Crystal	Symmetry	Theory	Result
InGaO3 II	-	PBEsol	unit cell volume 115.8 Å³; number of atoms in the cell 10
SrSnO3	Cmcm, no. 63	MACE-MPA-0 (machine-learned potential)	volume of the conventional unit cell (20 atoms) 275.0 Å³
Th2PtP2	P63/mmc	r2SCAN	volume of the conventional unit cell (10 atoms) 222.2 Å³
MnBe2B2	Immm, no. 71	r2SCAN	unit-cell volume 79.80 Å³; number of formula units Z 2
MgZn2As2	P-3m1	r2SCAN	volume of the unit cell 95.05 Å³; number of atoms in the cell 5
Al4P3As	R3m	GFN1-xTB (tight binding)	unit cell volume (hexagonal axes) 515.2 Å³; number of atoms in the cell 24
Sc2Ni2Sn3	Cmcm	r2SCAN	unit cell volume 544.3 Å³; number of atoms in the cell 28
Be4Mg2SeTe5	Cm	PBEsol	unit cell volume 589.0 Å³; number of formula units Z 2
ScGaZnO4	R3m, no. 160	PET-OMat-S (machine-learned potential)	volume of the unit cell (hexagonal axes, 21 atoms) 245.8 Å³
ScAg2Zn6	Immm, no. 71	r2SCAN	unit cell volume 291.1 Å³; number of formula units Z 2
CaMg4La	F-43m, no. 216	MACE-MPA-0 (machine-learned potential)	volume of the unit cell 684.9 Å³; number of formula units Z 4
MgCd2ZnTe4	Pmm2	r2SCAN	volume of the unit cell (8 atoms) 265.0 Å³
TiWNi2Zn2	P-3m1, no. 164	r2SCAN	unit cell volume (Z = 1) 77.88 Å³
ScVWO7	Cm, no. 8	r2SCAN+rVV10	volume of the unit cell (Z = 4) 521.2 Å³
InGaAl2O6	R3, no. 146	PBEsol	unit cell volume (hexagonal axes) 294.7 Å³; number of formula units Z 3
CrN	I4/mmm, no. 139	HSE03	unit cell volume (Z = 2) 35.74 Å³; volume per atom 8.936 Å³